Simulation summary

formula	symmetry	system	theory	remark	result
amorphous Si27As20Te53	-	-	r²SCAN+rVV10	a learned potential made the glass; this method failed its lab check; its conductivities tend to be low	vibrational thermal conductivity at 100 K in the Allen–Feldman model 0.106 W/(m K); vibrational thermal conductivity at 150 K in the Allen–Feldman model 0.112 W/(m K); vibrational thermal conductivity at 200 K in the Allen–Feldman model 0.114 W/(m K); vibrational thermal conductivity at 250 K in the Allen–Feldman model 0.116 W/(m K); vibrational thermal conductivity at 400 K in the Allen–Feldman model 0.118 W/(m K); vibrational thermal conductivity at 500 K in the Allen–Feldman model 0.118 W/(m K)
orthorhombic Cs₂BeF₄	Pnma, orthorhombic	-	HSE06	-	ion-clamped dielectric constant 2.14; refractive index 1.46; birefringence 0.001; R (below E_g) 0.035; electronic polarizability 8.76 Å³ per formula unit
LiMgPdSn-type MnFeCoGa	-	1 + 1 superlattice	MS-PBEl	doubtful	density of electronic states g(E) within roughly 0.4 eV on either side of the Fermi level 0.639 states/eV per atom; spin polarization near the Fermi level 81.86 %; highest spin magnetic moment among all atomic sites 2.954 Bohr magnetons
In4AlP3As2	Imm2	-	LDA	-	V/N 24.5 Å³ per atom
orthorhombic Y₃Au₄Zn₂	Amm2, orthorhombic	-	r2SCAN	-	formation energy per atom -0.80 eV per atom
trigonal Cr₄ZrSe₈	P3̄m1, trigonal	+1.5% biaxial strain in the (0001) plane	PBEsol	-	a-axis lattice constant 7.202 Å; unit cell dimension c 5.727 Å; crystal density 6.010 g cm⁻³; average nearest-neighbor distance ⟨d_NN⟩ 2.524 Å; shortest center-to-vertex distance in the Zr coordination polyhedron 2.683 Å; largest Zr–ligand distance in the first coordination shell 2.864 Å
tetragonal Sr₃Ca₁₂Mg	P4/mmm, tetragonal	-	r2SCAN	metallic, and in good metals electrons carry most of the heat	ratio of bulk to shear moduli (K/G) 2.22; longitudinal wave velocity 3.84 km/s; transverse elastic wave velocity v_t 2.04 km/s; Debye-averaged speed of sound 2.28 km/s; θ_D 192 K; minimum lattice contribution to the thermal conductivity 0.35 W/(m K)
tetragonal Mg₂RhAu	P4/mmm, tetragonal	-	PBEsol+SOC	-	temperature coefficient of resistivity at 300 K 0.36 % per K; electrical resistivity at 77 K 1.4 μΩ cm; resistivity of a 8 nm nanowire along the most favorable of the three axes at 300 K 23 μΩ cm; electronic mean free path λ at T = 300 K weighted by contribution to the current 25 nm; Drude momentum relaxation time at 300 K 26 fs; electronic contribution to the thermal conductivity at 300 K (Wiedemann–Franz law) 97 W/(m K)
trigonal Ba₃Ti₂VO₈	P3̄m1, trigonal	-	HSE06	-	calculated minimum vertical gap between the valence and conduction bands 3.13 eV
Fr2CaI2Cl2	I4/mmm	-	r²SCAN+rVV10 shifted to the HSE06 gap	-	static index of refraction (electronic only) 1.78; ion-clamped dielectric constant 3.16; refractive index at 589 nm 1.81; optical birefringence (λ → ∞) 0.023; birefringence value (Δn) at λ = 589 nm 0.027; Abbe number V_d 31
rhombohedral ZnHfN₂	R3̄m, rhombohedral	-	r2SCAN	-	shortest Zn–N bond length 1.80 Å; shortest Hf–N bond length 2.20 Å
Ta5Mn4Pd	P4/mmm	-	r2SCAN	-	average QTAIM atomic volume of Ta 14.6 Å3; average QTAIM atomic volume of Mn 13.5 Å3; average QTAIM atomic volume of Pd 18.9 Å3
InSb/HgₓMg₁₋ₓTe (x = 0.0625) interface, pseudomorphic on InSb(110)	-	-	HSE06+SOC	-	hole barrier from InSb into Hg₀.₀₆₂₅Mg₀.₉₃₇₅Te 1.355 eV; calculated energy gap of InSb 0.077 eV; calculated energy gap of Hg₀.₀₆₂₅Mg₀.₉₃₇₅Te 2.652 eV
orthorhombic Mn₄BiSb₃	Pmm2, orthorhombic	-	r2SCAN	-	V/N 22.3 Å³ per atom
tetragonal Al₅P₂As₃	I4̄m2, tetragonal	at 3 GPa	PBEsol	-	minimum optical phonon frequency ω_min at the Γ point (imaginary modes negative) 72.30 cm-1; one-third of the trace of the high-frequency dielectric tensor 8.890; orientationally averaged refractive index in the long-wavelength limit 2.982
trigonal NbMo₃S₂Se₆	P3m1, trigonal	-	r²SCAN+D3(BJ)	-	density of electronic states g(E) within roughly 0.4 eV on either side of the Fermi level 0.207 states/eV per atom
monoclinic SrGaTaO₅	C2/c, monoclinic	+0.75% uniaxial strain along [010]	PET-OMat-S (machine-learned potential)	-	E_strain 0.472 meV/atom; stress along the uniaxial loading direction (positive for tension) 1.439 GPa
monoclinic Ba₃PaV₂O₉	Cm, monoclinic	-	r²SCAN+U	-	3d-projected electron count per V site in the occupied bands 3.0; occupied V 3d band centre relative to the VBM -3.05 eV; 2p-projected electron count per O site in the occupied bands 4.9; occupied O 2p band centre relative to the VBM -3.64 eV
monoclinic Sr₃ZnIrO₆	C2/c, monoclinic	-	r2SCAN	-	conduction-band effective mass 4.20 m₀
monoclinic Mg(BF₄)₂	C2/m, monoclinic	-	r²SCAN+rVV10	-	mean on-site force constant Φ_ii of Mg 174 N/m; mean on-site force constant Φ_ii of B 602 N/m; mean on-site force constant Φ_ii of F 238 N/m
α-quartz SiO₂	P3₂21, trigonal	F substituting for O	PBE0	-	transition level (-1/+1) above E_v 5.58 eV
tetragonal CuAlOSe	P4/nmm, tetragonal	-	r2SCAN	-	calculated bandgap energy 0.00 eV
Si (110)/IrSi interface, with segregated W	-	-	r2SCAN	-	energy per unit interface area 1.15 J/m²
tetragonal ScTaPt₆	P4/mmm, tetragonal	-	r2SCAN	-	ε_2^inter(3 eV) 29; ε_2^inter(5 eV) 8.4